Within r²SCAN, Sr2Mg3Pd4 [Cmce] is found to have a real part ε_1 of the complex permittivity for 633 nm light of -7.8 and an Im(ε) at 633 nm of 11. HfZr2InB [P4/mmm, #123] was studied in r²SCAN, where its real part ε_1 of the complex permittivity for 633 nm light equals 16 and its Im(ε) at 633 nm equals 18. La3Ga5 [Cmcm, #63] was studied in r²SCAN, where its real part ε_1 of the complex permittivity for 633 nm light equals 0.08 and its Im(ε) at 633 nm equals 22. Within r²SCAN, Ca3RhIn2 [C2/c, #15] is found to have a real part ε_1 of the complex permittivity for 633 nm light of -2.4 and an Im(ε) at 633 nm of 16.